Calculated properties

- (10-10) Cs2I6Th surface in P-3m1, #164, 7.2 Å slab: PET-MAD-S 1.6+D3(BJ) (machine-learned potential) surface energy 0.15 J m-2
- C10H14GeN6O4 in C2/c: r2SCAN+rVV10 shifted to the HSE06 gap photon energy hν at the 1 per micron onset of direct absorption 4.03 eV, theoretical optical absorption onset relative to Eg 0.07 eV, photon energy hν at the 10 per micron onset of direct absorption 4.34 eV, absorption coefficient at 589 nm from direct transitions 0.00 per μm, maximum theoretical PV efficiency for a 0.5-micrometer-thick absorber (direct absorption only) 0.0 %
- FeMg30NiO32 in P4/mmm, #123: r2SCAN+U minimum Mg–O interatomic distance 2.05 Å, minimum Fe–O interatomic distance 2.09 Å, minimum Ni–O interatomic distance 2.11 Å
- Ta4Fe4Si7 in I4/mmm: r2SCAN maximum integrated spin magnetization within an atomic sphere 1.58 μ_B, average spin splitting in the highest 1 eV of occupied states 0.051 eV, avg. spin splitting (CBM to CBM + 1 eV) 0.054 eV, largest transport spin polarization 5 %, energy of the lowest competing magnetic order relative to the lowest altermagnetic order 7.4 meV per magnetic atom
- Ir3LaRh2 in P6/mmm, #191: PBEsol V/N 17.2 Å³/atom
- H6LuRh in R-3m, #166: HSE06 B0 86 GPa
- Ag2SiTe4Zn in I-4, #82: r2SCAN+rVV10 elastic constant C16 0.0 GPa
- SiO2 (001) (P4_12_12)/MgGeP2 (100) (I-42d): r2SCAN+rVV10 shortest interatomic distance across the interface 1.61 Å, interface dipole Δ 2.54 eV
- Pu5Os3 in I4/mcm, 189Os Mössbauer spectrum: r2SCAN average isomer shift relative to a ¹⁸⁹Ir source -2.26 mm/s
- HfSSe3Sn in P3m1, #156, at 4 gigapascals: rev-vdW-DF2 (remark: doubtful: the gap is so narrow that the bands may be crossed or inverted) theoretical direct band gap 1.132 eV
- Cs2Mg(SO4)2·6H2O in P21/c: HSE06 theoretical electronic band gap 6.94 eV
- IrRhY4 in C2/c, #15: r2SCAN theoretical E_gap with SO coupling 0.00 eV
- La4CoAg2 in C2/m: r2SCAN elastic constant C11 44.0 GPa, elastic constant C12 41.6 GPa, elastic constant C13 24.4 GPa, elastic constant C22 60.4 GPa, elastic constant C23 38.8 GPa, elastic constant C33 57.5 GPa
- AlGa2InSb4 in Pmm2, #25: HSE06 theoretical electronic band gap 0.90 eV
- C2HAgN4O2 in P2_1/c, #14: r2SCAN+rVV10 shifted to the HSE06 gap photon energy hν at the 1 per micron onset of direct absorption 2.91 eV, theoretical optical absorption onset relative to Eg 0.11 eV, photon energy hν at the 10 per micron onset of direct absorption 3.02 eV, absorption coefficient at 589 nm from direct transitions 0.00 per μm, maximum theoretical PV efficiency for a 0.5-micrometer-thick absorber (direct absorption only) 5.4 %
- N4Sr3U in P2/c, #13: r2SCAN theoretical smallest direct gap including spin–orbit coupling (SOC) 1.32 eV
- Ni3Pt4Cu in P4/mmm, +3% uniaxial strain along [001], other dimensions held: LDA theoretical electronic band gap 0.00 eV
- NaBa3TaO6 in R-3c, Ba on Na's site, in the growth that favours it most: r2SCAN with HSE06 band edges ΔEf(q = -1) with the Fermi energy at the VBM 6.02 eV
- AgS2Sc in P-3m1, #164, substitutional Mn on the Sc site: HSE06 (0/1+) CTL above the VBM 0.16 eV, (0/1+) CTL below the CBM 1.78 eV, (1-/0) CTL above the VBM 0.46 eV, (1-/0) CTL below the CBM 1.47 eV
- FePt5Ti4 in P4/mmm, #123: r2SCAN ⟨ε2^inter⟩ (800–2500 nm) 35
- ordered crystalline IGZO, interstitial Fe (Fe_i) diffusion, 2+ charge state, unpaired electrons: 4: r2SCAN migration energy along [0 1 0] 0.64 eV, activation barrier for migration along the (0 0 1) plane (upper bound) 0.77 eV, migration barrier ΔEm in all three dimensions (upper limit) 3.56 eV
- Ni6SbTe2 in I4mm, #107: r2SCAN average Bader volume of Ni 11.7 Å³, average Bader volume of Sb 16.7 Å³, average Bader volume of Te 24.6 Å³
- Sr3Cu4Ge4 in Immm: r2SCAN bare Drude plasma energy 3.93 eV, smallest principal Drude plasma energy ħω_p 3.29 eV, lowest plasmon energy 13.24 eV, localised surface plasmon Q factor (−ε1/ε2) for 633 nm light 0.18, solar absorptance αs (opaque) 47 %, light transmittance τv of a 10 nm layer 45 %
- Cs4H4O16S3Se in P1, #1: r2SCAN mean atoms-in-molecules (AIM) charge on Cs 0.93 e, mean atoms-in-molecules (AIM) charge on H 0.66 e, mean atoms-in-molecules (AIM) charge on Se 2.94 e, mean atoms-in-molecules (AIM) charge on S 4.03 e, mean atoms-in-molecules (AIM) charge on O -1.34 e